We ran r²SCAN+rVV10 on Bi₂RhCa (#63) and found that its ε1 at 633 nm is 3.3 and its imaginary dielectric function ε2(633 nm) is 16.